B2NP in R3m | PET-OMat-S (machine-learned potential) | unit cell volume (hexagonal axes, 12 atoms): 105.6 Å³